KU2Se6 (space group Immm) was studied in HISS, where its largest spin moment on one atom equals 1.921 μB.